MACE-MPA-0 (machine-learned potential) predicts that Ti3NiPd2Ge3 (Amm2, orthorhombic) has a unit cell volume (18 atoms) of 273.0 Å³.
r2SCAN+rVV10 predicts that PbGeO3 (R32, rhombohedral) has a unit cell volume (hexagonal axes) of 383.0 Å³ and a number of formula units Z of 6.
MACE-MPA-0 (machine-learned potential) predicts that Sr2FeO3F (P4/nmm) has a unit cell volume of 204.8 Å³, a number of formula units Z of 2 and a volume per atom of 14.63 Å³.
DFT (r2SCAN) gives TiAg3Zn4 (P4/mmm) a unit cell volume of 124.2 Å³ and a number of atoms in the cell of 8.
PET-OMat-S+D3(BJ) (machine-learned potential) gives ordered Cd0.125Hg0.375Zn0.5Se (P3m1, trigonal) a unit cell volume of 413.9 Å³ and a number of atoms in the cell of 16.
SevenNet-0 (machine-learned potential) predicts that V4SiSe8 (F-43m, cubic) has a unit cell volume (Z = 4) of 1060 Å³.
r2SCAN+rVV10 predicts that SrAg4Sb2 (R-3m) has a unit cell volume (hexagonal axes, Z = 3) of 483.4 Å³.
DFT (r2SCAN) predicts that Cu3Au-type PtCu3 has a unit cell volume (Z = 1) of 50.15 Å³.
r2SCAN+D3(BJ) predicts that Hf4SnS10 (C2/m, monoclinic) has a unit cell volume of 673.3 Å³ and a number of formula units Z of 2.
PET-OMat-S (machine-learned potential) gives Ca5Ga2P4 (Cmce, orthorhombic) a unit cell volume of 1210 Å³ and a number of formula units Z of 4.
DFT (PBEsol) predicts that Z-phase TaCrN has a unit cell volume of 65.19 Å³ and a number of atoms in the cell of 6.
DFT (r2SCAN) gives MnFe5 (P2/m, monoclinic) (remark: doubtful: the cell isn't fully relaxed) a unit cell volume (6 atoms) of 69.50 Å³.
MACE-MPA-0 (machine-learned potential) gives AuAl2Bi2 (C2/c) a unit cell volume of 490.3 Å³ and a number of formula units Z of 4.
r2SCAN+SOC gives Sr2Ga3Al (Cm) a unit cell volume of 284.8 Å³ and a number of formula units Z of 2.
DFT (PBE) predicts that Ca2MgCd (Fm-3m, cubic) has a unit cell volume of 473.9 Å³ and a number of formula units Z of 4.
DFT (PBE) predicts that MgZn2O3 (Cm, monoclinic) has a unit cell volume (24 atoms) of 299.6 Å³.
PBE+D3(BJ) gives Br2Cl3F3 (Cm) a unit cell volume (16 atoms) of 372.9 Å³.
DFT (PBEsol) gives Ba2SH2 (I4/mmm) a unit cell volume of 217.9 Å³, a number of formula units Z of 2 and a volume per atom of 21.79 Å³.
SevenNet-0 (machine-learned potential) predicts that LaY2Ga6 (R-3m) has a unit cell volume (hexagonal axes, Z = 3) of 598.2 Å³ and a volume per atom of 22.15 Å³.
PET-OMat-S (machine-learned potential) gives Hg3Sb (Pmmm, orthorhombic) (remark: doubtful: it relaxed to a cell whose proportions differ from the given one's by over 8%) a unit cell volume of 108.8 Å³, a number of atoms in the cell of 4 and a volume per atom of 27.19 Å³.
hybrid DFT (HSE06) gives Pb2Ge7Si (Cm, monoclinic) a unit cell volume of 514.6 Å³ and a number of formula units Z of 2.
hybrid DFT (HSE06) predicts that AuIn (Pnma, orthorhombic) has a unit cell volume of 169.7 Å³, a number of formula units Z of 4 and a volume per atom of 21.21 Å³.
DFT (PBEsol) gives NaCa2SbO (P4/mmm, tetragonal) a unit cell volume of 103.5 Å³ and a number of atoms in the cell of 5.
hybrid DFT (HSE06) gives V3CrC4 (P4/mmm, tetragonal) a unit cell volume (8 atoms) of 68.16 Å³.
r2SCAN+U+rVV10 gives TiSbO2 (P-3m1, trigonal) a unit cell volume of 68.44 Å³ and a number of atoms in the cell of 4.
r2SCAN+rVV10 gives ZnGa2GeN4 (I-42m) a unit cell volume of 180.3 Å³ and a number of atoms in the cell of 16.
DFT (r2SCAN) gives BaAuSi (P2_13, cubic) a unit cell volume of 317.8 Å³, a number of atoms in the cell of 12 and a volume per atom of 26.48 Å³.
DFT (r2SCAN) gives TlPr2MnTe5 (P1) a unit cell volume (72 atoms) of 2434 Å³.
DFT (r2SCAN) gives Rh3PtGe4 (Pm, monoclinic) a unit cell volume (Z = 1) of 123.4 Å³ and a volume per atom of 15.42 Å³.
DFT-LDA predicts that Cd3Zn2Se2Te3 (Imm2, orthorhombic) has a unit cell volume of 569.5 Å³ and a number of formula units Z of 2.
HSE06+D3 gives ordered YOBr0.5I0.5 (P4mm, tetragonal) a unit cell volume of 134.6 Å³ and a number of atoms in the cell of 6.
r2SCAN+U+rVV10 predicts that MnBr2 (P-3m1, trigonal) has a unit cell volume (Z = 1) of 80.58 Å³.